First-principles data

Compound, Space group, Functional, Remark, Net moment [μB/formula unit]
orthorhombic BaSrCoNiO5, Pmmm, TPSS, another spin order may be lower, 4.28
hexagonal NaPd7 intermetallic, P63/mmc, BEEF-vdW, the magnetic order is undecided, 1.94
La2AgRuO6, P21/c, r2SCAN, -, 0.00
PbBi2O4, I4/mmm, optB86b-vdW, -, 0.00